Computed values

compound & symmetry & case & method & result & experimental value \\
\hline
La₂N₂S & C2/c, no. 15 & - & DFT-r2SCAN & N–N nearest-neighbor distance 1.38 Å; La–N nearest-neighbor distance 2.28 Å; La–S nearest-neighbor distance 2.99 Å & - \\
Sr₃V₂O₇ & I4/mmm, no. 139 & - & r2SCAN+U & heat of formation -2.99 eV per atom & - \\
TiMo₂Si₃Ge₃ & C2, no. 5 & [010] axis strained uniaxially by +2.4% & DFT (LDA) & atomic volume 14.3 Å³ per atom & - \\
alpha-SnO & P4/nmm & - & DFT-r2SCAN & heat of formation -1.36 eV per atom & formation enthalpy = -68.4 kcal/mol (single crystal, 298 K) \\
Bi12GeO20 & I23 & interstitial Ge, in the growth that favours it most & r2SCAN with HSE06 band edges & energy of defect formation with the Fermi level at the gap centre 1.75 eV & - \\
CsAuThSe₃ & Cmcm, no. 63 & - & r2SCAN+rVV10 & number of electrons in occupied 5p states per Cs atom 6.0; cesium 5p band centre (filled states only, valence band top at zero) -8.19 eV; number of electrons in occupied 5d states per Au atom 9.6; gold 5d band centre (filled states only, valence band top at zero) -3.52 eV; number of electrons in occupied 6d states per Th atom 2.4; number of electrons in occupied 5f states per Th atom 0.7 & - \\
cadmium selenate (CdSeO₄) & Cmcm, no. 63 & - & r2SCAN+rVV10 & heat of formation -1.03 eV per atom & CdSeO4 (phase not stated): formation enthalpy = -634.12 kJ/mol, or -1.0954 eV/atom (298.15 K, solution calorimetry) \\
scheelite-type NaIO4 & I41/a & - & DFT-HSE06 & computed VBM–CBM gap 3.87 eV & - \\
Na5Hf2F13 & C2/m & - & DFT-r2SCAN & elastic modulus c11 85.2 GPa; elastic modulus c12 28.3 GPa; elastic modulus c13 37.3 GPa; elastic modulus c22 102 GPa; elastic modulus c23 26.5 GPa; elastic modulus c33 100 GPa & - \\
Y2ScInN4 & P4/mmm & -1% biaxial strain in the (001) plane & PET-MAD-S 1.6 (machine-learned potential) & lowest zone-center optical phonon frequency (negative if imaginary) -119.8 1/cm & - \\
BiSb₃O₆ & P2₁, no. 4 & - & r2SCAN+rVV10 & heat of formation -1.43 eV per atom & - \\
Ba2ScNpSe6 & P21/c & - & r2SCAN+rVV10 & Bader partial charge averaged over Ba sites 1.49 e; Bader partial charge averaged over Sc sites 1.80 e; Bader partial charge averaged over Np sites 1.87 e; Bader partial charge averaged over Se sites -1.11 e & - \\